According to r²SCAN, CaCr₂As₂ [I4/mmm, tetragonal] has an energy above hull of 36 meV/atom, a cohesive energy of 3.61 eV/atom, a states at Fermi level of 0.48 per eV per atom, an unenhanced Sommerfeld coefficient of 5.70 mJ/(mol K²) and a density of 5.03 g/cm³. At the r²SCAN level, HfPd₇Au₄ [P1̄, triclinic] shows an energy above hull of 19 meV/atom, a cohesive energy of 4.43 eV/atom, a states at Fermi level of 0.35 per eV per atom, an unenhanced Sommerfeld coefficient of 10.0 mJ/(mol K²), a density of 14.73 g/cm³ and a formation energy with spin-orbit coupling of -0.372 eV/atom. At the r²SCAN level, Ni9InAl2 [P4/mmm] shows an energy above hull of 30 meV/atom, a cohesive energy of 4.58 eV/atom, a states at Fermi level of 0.57 per eV per atom, an unenhanced Sommerfeld coefficient of 16.1 mJ/(mol K²) and a density of 8.37 g/cm³. At the r²SCAN level, Ca₂Au₇Sn₂ [C2/m, monoclinic] shows an energy above hull of 44 meV/atom, a cohesive energy of 3.60 eV/atom, a states at Fermi level of 0.41 per eV per atom, an unenhanced Sommerfeld coefficient of 10.7 mJ/(mol K²), a density of 11.92 g/cm³ and a formation energy with spin-orbit coupling of -0.457 eV/atom. According to r²SCAN, ZrTi₅Ir₆ [Immm, orthorhombic] has an energy above hull of 24 meV/atom, a cohesive energy of 6.93 eV/atom, a states at Fermi level of 0.65 per eV per atom, an unenhanced Sommerfeld coefficient of 18.4 mJ/(mol K²), a density of 13.43 g/cm³ and a formation energy with spin-orbit coupling of -0.940 eV/atom. At the r²SCAN level, MnIr₄CuGa₂ [P4/mmm, tetragonal] shows an energy above hull of 23 meV/atom, a cohesive energy of 5.51 eV/atom, a states at Fermi level of 0.44 per eV per atom, an unenhanced Sommerfeld coefficient of 8.24 mJ/(mol K²), a density of 15.74 g/cm³ and a formation energy with spin-orbit coupling of -0.328 eV/atom. At the r²SCAN level, Ba₁₂AgAu₆ [Im3̄, cubic] shows an energy above hull of 50 meV/atom, a cohesive energy of 3.02 eV/atom, a states at Fermi level of 0.94 per eV per atom, an unenhanced Sommerfeld coefficient of 42.0 mJ/(mol K²), a density of 6.04 g/cm³ and a formation energy with spin-orbit coupling of -0.506 eV/atom. At the r2SCAN+rVV10 level, InAlSe₂ [C2/m, monoclinic] shows an energy above hull of 82 meV/atom, a cohesive energy of 3.70 eV/atom, a states at Fermi level of 0.06 per eV per atom, an unenhanced Sommerfeld coefficient of 0.56 mJ/(mol K²) and a density of 4.38 g/cm³.